Calculations on In2SSe2 [No. 8] with PBE+D3(BJ) yield a volume of the unit cell of 499.1 Å³ and a number of atoms in the cell of 20.

With DFT (LDA), we obtain for TiZrN2Cl2 [No. 25] a unit cell volume (6 atoms) of 103.1 Å³.

Calculations on CaPb3O4 [No. 65] with DFT (PBEsol) yield a cell volume (16 atoms) of 263.4 Å³ and a volume per atom of 16.46 Å³.

Calculations on BaFe2HfO6 [R32] with DFT (PBEsol) yield a cell volume (hexagonal axes, Z = 3) of 333.6 Å³.

With r²SCAN+rVV10, we obtain for BiCa2Br [No. 166] a volume of the unit cell (hexagonal axes) of 386.5 Å³ and a number of atoms in the cell of 12.

Calculations on PtHf2S2Se4 [No. 156] with r²SCAN+rVV10 yield a cell volume V (Z = 1) of 207.0 Å³.

With SevenNet-0 (machine-learned potential), we obtain for vanadium(III) nitride [No. 216] a conventional cell volume (8 atoms) of 87.50 Å³ and a volume per atom of 10.94 Å³.

Calculations on Ti2TaNbSi4 [No. 47] with rev-vdW-DF2 yield a conventional cell volume (8 atoms) of 121.2 Å³ and a volume per atom of 15.15 Å³.

With PET-OMat-S (machine-learned potential), we obtain for RhKSeS [No. 12] a unit cell volume (16 atoms) of 353.8 Å³ and a volume per atom of 22.11 Å³.

Calculations on LiRhBi [P4/nmm] with DFT (r2SCAN) yield a volume of the conventional unit cell (6 atoms) of 115.6 Å³.

Calculations on Co2O5P [No. 141] with DFT (r2SCAN) yield a unit cell volume of 343.0 Å³ and a number of atoms in the cell of 32.

Calculations on Rb2InAsBr6 [R-3] with SCAN yield a conventional cell volume (hexagonal axes) of 1056 Å³ and a number of formula units Z of 3.

With DFT (PBE), we obtain for ZrAgKS3 [No. 63] a unit cell volume (24 atoms) of 566.5 Å³ and a volume per atom of 23.60 Å³.

Calculations on Lu4Rh7Ge6 [Im-3m] with DFT (r2SCAN) yield a cell volume (Z = 2) of 563.0 Å³.

Calculations on AlGa5N6 [No. 8] with DFT (PBE) yield a conventional cell volume (24 atoms) of 280.1 Å³.

With SevenNet-0 (machine-learned potential), we obtain for Sr2Bi2Se7 [Imma] a unit cell volume of 1391 Å³ and a number of formula units Z of 4.

Calculations on BiNa3O3 [No. 2] with DFT (PBE) yield a cell volume V of 248.2 Å³ and a number of formula units Z of 2.

With HSE06+D3(BJ), we obtain for PtClBr3 [No. 9] a conventional cell volume of 522.7 Å³, a number of atoms in the cell of 20 and a volume per atom of 26.13 Å³.

Calculations on Bi3CdN [No. 221] with HISS yield a cell volume (Z = 1) of 119.6 Å³.

With DFT (PBEsol), we obtain for Ir2Si [No. 194] a conventional cell volume (Z = 2) of 81.17 Å³.

Calculations on CoFeSr2N4 [No. 36] with PET-OMat-S (machine-learned potential) yield a volume of the unit cell of 453.3 Å³ and a number of atoms in the cell of 32.

Calculations on HfSiC2 [No. 156] with DFT (PBEsol) yield a volume of the unit cell (Z = 3) of 152.0 Å³.

Calculations on GaPb2 [No. 139] with MACE-MPA-0 (machine-learned potential) yield a volume of the unit cell of 165.8 Å³ and a number of formula units Z of 2.

With MEAM (force field), we obtain for CoCu [Pm-3m] a cell volume (2 atoms) of 23.33 Å³.